Simulation summary

compound	space group	theory	volume of the conventional unit cell [Å³]	number of atoms in the cell
N2H8AtCl	F-43m	r2SCAN+D3(BJ)	572.2	48